DFT results

Task: estimate the r²SCAN result for Ti4FeCo3 (P4/mmm).
Answer: principal EFG component V_zz at the Ti site 0.35 ×10²¹ V/m², asymmetry parameter η of the Ti EFG tensor 0.86, Ti quadrupolar coupling constant C_Q (absolute value) 2.07 MHz, maximum titanium nuclear quadrupole resonance (NQR) frequency 0.408 MHz, principal EFG component V_zz at the Fe site -0.21 ×10²¹ V/m² and asymmetry parameter η of the Fe EFG tensor 0.00

Task: estimate the HSE06 + SOC result for holes in InGa2AlO6 (C2/c).
Answer: Seebeck coefficient S at room temperature and doping concentration 1e+18 cm⁻³ 693 μV K⁻¹, Seebeck coefficient S at room temperature and doping concentration 1e+19 cm⁻³ 495 μV K⁻¹, Seebeck coefficient S at room temperature and doping concentration 1e+20 cm⁻³ 297 μV K⁻¹ and Seebeck coefficient S at room temperature and doping concentration 1e+21 cm⁻³ 109 μV K⁻¹